| Formula | Symmetry | Functional | Result |
|---|---|---|---|
| Pr2O2Se | P-3m1 | r²SCAN | unit cell volume 100.8 Å³; number of atoms in the cell 5 |
| MgZnSe2 | Fdd2 | PET-MAD-S 1.6 (machine-learned potential) | unit cell volume (32 atoms) 783.3 Å³ |
| VFeAs2 | No. 26 | HSE | cell volume V 121.5 Å³; number of formula units Z 2; volume per atom 15.19 Å³ |
| Ga5Al2N5Sb2 | No. 160 | GGA-PBEsol | conventional cell volume (hexagonal axes, 42 atoms) 633.0 Å³; volume per atom 15.07 Å³ |
| RbNiMoF6 | No. 216 | r²SCAN | volume of the unit cell (Z = 4) 540.4 Å³ |
| C15H18N2O4S | No. 2 | r²SCAN+rVV10 | volume of the conventional unit cell 725.6 Å³; number of formula units Z 2 |
| VCrB2 | No. 12 | GGA-PBEsol | cell volume (Z = 4) 135.8 Å³; volume per atom 8.486 Å³ |
| NaCrSi2O6 | C2/c | MS2 | cell volume 419.6 Å³; number of formula units Z 4; volume per atom 10.49 Å³ |